Calculated properties

r2SCAN meta-GGA predicts that the As$_{\mathrm{S}}$ defect (site 7 of 10) in Ta$_{3}$S$_{5}$ (P1, triclinic) (on 1 of 20 sublattice sites) has an a of 5.808 angstrom, a b of 7.132 angstrom, a unit cell dimension c of 7.896 angstrom, an average distance from the dopant site to its 3 nearest neighbors of 2.577 angstrom and a change in cell volume per atom of 0.517 %.